Simulation summary

compound & symmetry & theory & remark & enthalpy of mixing ΔH_mix from the I4/mmm end members Bi2Pd and Bi2Rh [meV per atom] \\
\hline
Bi4PdRh & No. 10 & HSEsol & doubtful: the cell and its end members may not have kept one structure & -22.39 \\